Calculated properties

We ran DFT-PBEsol on CoTe (P63/mmc) and found that its absolute entropy at 298.15 K is 71.16 J/(mol K). We ran DFT-r2SCAN on CaPd2Al2 (P4/nmm) and found that its E_hull is 29 meV atom⁻¹, its cohesive energy per atom is 4.30 eV per atom, its density of states at the Fermi level is 0.48 per eV per atom, its bare electronic specific heat coefficient γ is 5.60 mJ/(mol K²) and its density ρ is 5.40 g/cc. We ran DFT-r2SCAN on Sc2Mg2Pd3 (R-3m) and found that its E_hull is 18 meV atom⁻¹, its cohesive energy per atom is 4.13 eV per atom, its density of states at the Fermi level is 0.57 per eV per atom, its bare electronic specific heat coefficient γ is 9.38 mJ/(mol K²) and its density ρ is 5.80 g/cc. When CeB2C2 (P4/mbm) is calculated with DFT-r2SCAN, the E_hull is 0.0 meV atom⁻¹, the cohesive energy per atom is 6.84 eV per atom, the density of states at the Fermi level is 0.36 per eV per atom, the bare electronic specific heat coefficient γ is 4.30 mJ/(mol K²) and the density ρ is 5.56 g/cc. When PbAg2O2 (#15) is calculated with DFT-r2SCAN, the CV at 50 K is 49.0 J/(mol K), the CV at 100 K is 72.0 J/(mol K), the CV at 200 K is 98.0 J/(mol K), the CV at 298 K is 110.0 J/(mol K), the CV at 600 K is 120.5 J/(mol K) and the CV at 1000 K is 123.0 J/(mol K). We ran DFT-r2SCAN on Cu2NiMg3 (#65) and found that its E_hull is 62 meV atom⁻¹, its cohesive energy per atom is 2.99 eV per atom, its density of states at the Fermi level is 0.37 per eV per atom, its bare electronic specific heat coefficient γ is 5.28 mJ/(mol K²) and its density ρ is 4.88 g/cc. We ran PBEsol+DMFT on TiHf4N4 (#87) and found that its electronic specific heat coefficient Cel/T is 12.564 mJ/(mol K²). When Mo2CrSe4S2 (#7) is calculated with r2SCAN+rVV10, the S_vib(50 K) is 16.2 J/(mol K), the S_vib(100 K) is 64.8 J/(mol K), the S_vib(200 K) is 166.5 J/(mol K), the S_vib(298 K) is 243.0 J/(mol K), the S_vib(600 K) is 390.6 J/(mol K) and the S_vib(1000 K) is 503.1 J/(mol K). When Ni9MoAs2 (#123) is calculated with PBEsol+DMFT, the electronic specific heat coefficient Cel/T is 53.71 mJ/(mol K²). We ran DFT-r2SCAN on GaIn4Hf2 (#127) and found that its E_hull is 13 meV atom⁻¹, its cohesive energy per atom is 3.88 eV per atom, its density of states at the Fermi level is 0.39 per eV per atom, its bare electronic specific heat coefficient γ is 6.44 mJ/(mol K²), its density ρ is 9.46 g/cc and its formation energy per atom including spin-orbit coupling is -0.291 eV per atom. When Pt3Nd (#221) is calculated with DFT-r2SCAN (remark: 4f levels left out), the E_hull is 77 meV atom⁻¹, the density of states at the Fermi level is 0.66 per eV per atom, the bare electronic specific heat coefficient γ is 6.20 mJ/(mol K²), the density ρ is 16.65 g/cc and the formation energy per atom including spin-orbit coupling is -0.874 eV per atom. When Co (P63/mmc) is measured, the Sommerfeld coefficient is 4.73 mJ/(mol K²) (low-temperature specific heat). We ran PBEsol+DMFT on bcc Co and found that its electronic specific heat coefficient Cel/T is 51.59 mJ/(mol K²). We ran r2SCAN+rVV10 on amorphous Zn64In36 oxide (remark: a learned potential made the glass) and found that its vibrational entropy (300 K) is 2.83 k_B per atom and its zero-point vibrational energy is 57.8 meV atom⁻¹. When Ag3MgSr2 (#69) is calculated with DFT-r2SCAN, the E_hull is 62 meV atom⁻¹, the cohesive energy per atom is 2.52 eV per atom, the density of states at the Fermi level is 0.53 per eV per atom, the bare electronic specific heat coefficient γ is 7.44 mJ/(mol K²) and the density ρ is 5.17 g/cc. We ran DFT-r2SCAN on Al2Y6N (#225) and found that its E_hull is 76 meV atom⁻¹, its cohesive energy per atom is 4.70 eV per atom, its density of states at the Fermi level is 0.84 per eV per atom, its bare electronic specific heat coefficient γ is 17.82 mJ/(mol K²) and its density ρ is 4.50 g/cc. When ZnPt2PdSc4 (#166) is calculated with DFT-r2SCAN, the E_hull is 3 meV atom⁻¹, the cohesive energy per atom is 5.14 eV per atom, the density of states at the Fermi level is 0.60 per eV per atom, the bare electronic specific heat coefficient γ is 11.36 mJ/(mol K²), the density ρ is 8.63 g/cc and the formation energy per atom including spin-orbit coupling is -1.003 eV per atom.